First-principles data

Q: What does r2SCAN give for SrAgSF (#129)?
A: The Debye mean of the sound speeds is 2.68 km/s, the highest sound speed in any direction is 4.73 km/s, the lowest sound speed in any direction is 2.11 km/s, the acoustic impedance of a polycrystal is 24.1 MRayl and the least lattice thermal conductivity at 300 K by Cahill's model is 0.68 W/(m K).

Q: What does r2SCAN give for Rb4UO5 (I4)?
A: The Debye mean of the sound speeds is 1.75 km/s, the highest sound speed in any direction is 3.15 km/s, the lowest sound speed in any direction is 1.18 km/s, the acoustic impedance of a polycrystal is 14.8 MRayl and the least lattice thermal conductivity at 300 K by Cahill's model is 0.43 W/(m K).

Task: estimate the r²SCAN+rVV10 result for CaGaAlAs₂ (#160).
Answer: Debye mean of the sound speeds 3.57 km/s, highest sound speed in any direction 6.00 km/s, lowest sound speed in any direction 2.72 km/s, acoustic impedance of a polycrystal 22.7 MRayl and least lattice thermal conductivity at 300 K by Cahill's model 0.75 W/(m K)

Task: estimate the PBE result for ThIrSi (I41md) (remark: metallic, and in good metals electrons carry most of the heat).
Answer: Debye mean of the sound speeds 1.82 km/s, highest sound speed in any direction 4.36 km/s, lowest sound speed in any direction 1.28 km/s, acoustic impedance of a polycrystal 47.4 MRayl and least lattice thermal conductivity at 300 K by Cahill's model 0.50 W/(m K)